At the WC level, B2 TiCo (space group Pm-3m) (remark: doubtful: the cell isn't fully relaxed) shows a unit cell volume (2 atoms) of 25.45 Å³.